Calculated properties

## RbYAuTe3 (space group Cmcm, No. 63)
r2SCAN+rVV10 results
plasma frequency: 2.12 eV
rms Fermi velocity: 3.55 ×10⁵ m/s
resistivity times mean free path: 45.3 ×10⁻¹⁶ Ω m²
lowest plasma frequency: 0.40 eV
highest plasma frequency: 2.64 eV
resistivity times mean free path along best axis: 27.2 ×10⁻¹⁶ Ω m²

## Sr4SnSe5 (space group I4, No. 79), conduction-band electrons
HSE06 with spin–orbit coupling results
Seebeck coefficient at 600 K (doping 1e+18 per cm³): -664 μV/K
Seebeck coefficient at 600 K (doping 1e+19 per cm³): -466 μV/K
Seebeck coefficient at 600 K (doping 1e+20 per cm³): -266 μV/K
Seebeck coefficient at 600 K (doping 1e+21 per cm³): -68 μV/K

## CrPSe3 (space group P-1)
r2SCAN+rVV10 results
mean Bader charge (Cr): 1.22 e
mean Bader charge (P): 0.37 e
mean Bader charge (Se): -0.53 e

## LaTi4N6 (space group Cmcm, No. 63)
HSE06 results
theoretical band gap: 0.00 eV